Computed values

Zn2NF (Pna21) was studied in r²SCAN, where its unit-cell volume (Z = 4) equals 259.0 Å³ and its volume per atom equals 16.19 Å³.

Sr₂Ag₂CTe (P-6m2) was studied in PBEsol, where its unit-cell volume equals 143.4 Å³ and its number of formula units Z equals 1.

Within r²SCAN, Sc5Rh4Si6 (Immm) is found to have a unit-cell volume (30 atoms) of 490.2 Å³ and a volume per atom of 16.34 Å³.

Within r²SCAN, SrYAuSTe₂ (Cmcm) is found to have a unit-cell volume (24 atoms) of 665.1 Å³ and a volume per atom of 27.71 Å³.

KLiC₂ (Pmmn) was studied in r²SCAN, where its unit-cell volume equals 133.1 Å³ and its number of formula units Z equals 2.

Ta₃V₃Ir₂ (R32) was studied in r²SCAN, where its unit-cell volume (hexagonal axes) equals 366.5 Å³ and its number of atoms in the cell equals 24.

MgAgAlTe3 (Cm) was studied in HSE06, where its unit-cell volume equals 381.9 Å³ and its number of atoms in the cell equals 12.

Within PBE, Mo6PbSn (Pm-3) is found to have a unit-cell volume of 136.6 Å³ and a number of formula units Z of 1.

RhIrBiSb (P3m1) was studied in PBEsol, where its unit-cell volume (Z = 1) equals 79.96 Å³.

Within r2SCAN+D4, BaCa₂SiO₅ (P-42m) is found to have a unit-cell volume (9 atoms) of 135.6 Å³.

Within r2SCAN+rVV10, FrCoAmSe₃ (Cmcm) is found to have a unit-cell volume of 734.2 Å³ and a number of atoms in the cell of 24.

Within r²SCAN, EuNiO3 (Pnma) is found to have a unit-cell volume (Z = 4) of 214.6 Å³.

Within r²SCAN, In₂Al₂PSb₃ (R3m) is found to have a unit-cell volume (hexagonal axes, 24 atoms) of 715.4 Å³.

Within r2SCAN+rVV10, rock-salt calcium selenide is found to have a unit-cell volume of 205.8 Å³, a number of atoms in the cell of 8 and a volume per atom of 25.72 Å³.

YOs₂SiC (Cmcm) was studied in r²SCAN, where its unit-cell volume (20 atoms) equals 303.0 Å³.

Within PBEsol, Zn4S3Te (P3m1) is found to have a unit-cell volume of 170.3 Å³ and a number of formula units Z of 1.

Lu₃Ir (Pnma) was studied in r2SCAN+rVV10, where its unit-cell volume (Z = 4) equals 385.9 Å³.

cubic perovskite strontium germanate was studied in PBE, where its unit-cell volume equals 57.25 Å³ and its number of formula units Z equals 1.

strontium indate (SrIn₂O₄) (Fd-3m) was studied in HSE06, where its unit-cell volume equals 844.5 Å³ and its number of atoms in the cell equals 56.

Within PBE, AuIrF₈ (C2/m) is found to have a unit-cell volume (Z = 2) of 356.0 Å³.

Within r²SCAN, Sc₄CuAuC₂ (P-6m2) is found to have a unit-cell volume (8 atoms) of 130.3 Å³.

Within r²SCAN, Cu₂ScAlCr₈S₁₆ (P-4m2) is found to have a unit-cell volume of 501.2 Å³, a number of formula units Z of 1 and a volume per atom of 17.90 Å³.

zirconium titanate (ZrTiO₄) (P2/c) was studied in PBEsol, where its unit-cell volume (12 atoms) equals 152.9 Å³.

Within PBEsol, Ca₂ScPt₇P₃ (I-4m2) is found to have a unit-cell volume of 435.0 Å³, a number of formula units Z of 2 and a volume per atom of 16.73 Å³.